{"compound": "CdAu2F8", "space_group": "P4/mcc", "method": "r²SCAN", "hull distance [meV atom⁻¹]": 0.0, "cohesive energy [eV/atom]": 2.94, "crystallographic density Dx [g/cm3]": 6.40, "DFT+SOC formation energy [eV/atom]": -1.603}
{"compound": "Sc(NO3)3·5H2O", "space_group": "P-1", "method": "r²SCAN+rVV10", "hull distance [meV atom⁻¹]": 0.0, "cohesive energy [eV/atom]": 3.99, "crystallographic density Dx [g/cm3]": 2.00}
{"compound": "NaCrSnS4", "space_group": "Pm", "method": "r²SCAN", "hull distance [meV atom⁻¹]": 7, "cohesive energy [eV/atom]": 3.76, "crystallographic density Dx [g/cm3]": 3.45, "DFT+SOC formation energy [eV/atom]": -0.950}
{"compound": "Ho3ONSe2", "space_group": "C2/m", "method": "r²SCAN", "remark": "4f levels left out", "hull distance [meV atom⁻¹]": 2, "crystallographic density Dx [g/cm3]": 7.98}
{"compound": "NdZnPO", "space_group": "R-3m", "method": "r²SCAN", "remark": "4f levels left out", "hull distance [meV atom⁻¹]": 0.0, "crystallographic density Dx [g/cm3]": 5.99}
{"compound": "CsTl2Br2Cl", "space_group": "I4/mmm", "method": "r²SCAN+rVV10", "hull distance [meV atom⁻¹]": 46, "cohesive energy [eV/atom]": 3.00, "crystallographic density Dx [g/cm3]": 5.41, "DFT+SOC formation energy [eV/atom]": -1.313}
{"compound": "K2TlCaBr5", "space_group": "Cmc2_1", "method": "r²SCAN+rVV10", "hull distance [meV atom⁻¹]": 65, "cohesive energy [eV/atom]": 3.35, "crystallographic density Dx [g/cm3]": 3.76, "DFT+SOC formation energy [eV/atom]": -1.792}
{"compound": "CaAlIO6", "space_group": "P-31c", "method": "r²SCAN", "hull distance [meV atom⁻¹]": 0.0, "cohesive energy [eV/atom]": 4.62, "crystallographic density Dx [g/cm3]": 4.39, "DFT+SOC formation energy [eV/atom]": -1.947}